Calculated properties

B2 RuTi by r2SCAN -> λe-ph 0.130, electronic mean free path ℓ at 300 K 37.05 nm
UThO₂N₂ (R3̄m), temperature: 300 by Boltzmann equation in PET-OMat, on a structure that the potential relaxed and DFT didn't -> orientationally averaged κph at T = 300 K from the BTE with MLIP force constants 5.15 W m⁻¹ K⁻¹, phonon thermal conductivity in the direction of highest conductivity at 300 K from Boltzmann transport calculations with an ML potential 5.76 W m⁻¹ K⁻¹, phonon thermal conductivity κph in the direction where it is lowest, from the Boltzmann equation with an ML potential at 300 K 4.84 W m⁻¹ K⁻¹, ratio of κL along the most conductive direction to that along the least conductive at 300 K (Boltzmann transport, ML interatomic potential) 1.19, mean phonon thermal conductivity κph at 300 K for isotopically pure material (Boltzmann transport, machine-learned force field) 5.15 W m⁻¹ K⁻¹, average phonon linewidth as a percentage of frequency at 300 K from a BTE calculation with a machine learning potential (MLP) 4.4 %
MnFeO₄H₂ (Fdd2), double counting: following, kelvin: 600 by PBEsol+DMFT at 600 K -> DMFT magnetic-ion character of the band-edge states (lesser of the two edge values, 0 if there is no gap or a broad band defines it) 27 %
defect chalcopyrite zinc gallium sulfide by r2SCAN+rVV10 -> E_form -0.89 eV per atom
NbBF₈ (Fmm2) by r2SCAN -> D_calc 2.93 g/cm^3, energy above the convex hull of competing phases 35 meV/atom, atomization energy per atom 5.13 eV per atom
InPr₃O (Pm3̄m) by PBEsol, quasi-harmonic to first order -> mean linear CTE (300–1000 K, PBEsol) 11.0 ppm/K, mean linear thermal expansivity at 300 K calculated with the PBEsol functional 10.3 ppm/K, average Grüneisen parameter at 300 K (PBEsol) 1.50, PBEsol thermal pressure coefficient at 300 K 2.41 MPa/K
Al₃Pt₂ (P3̄m1), at a pressure of 5 GPa by r2SCAN -> density of electronic states g(E) within roughly 0.2 eV on either side of the Fermi level 0.164 states/eV per atom, Drude plasma energy ħω_p averaged over directions 5.615 eV, ωp (basal plane) 6.146 eV, intraband plasma frequency ωp (E ∥ c) 4.366 eV, bulk resistivity × MFP, directional mean 16.95 10⁻¹⁶ Ω m², ρ0λ within the basal plane 14.14 10⁻¹⁶ Ω m²
AlB2-type tantalum diboride, under biaxial strain of -3% in the (112̄0) plane, other dimensions fixed by PET-MAD-S 1.6 (machine-learned potential) (remark: without LO-TO splitting) -> highest phonon wavenumber at q = 0 (without LO–TO splitting) 932 cm⁻¹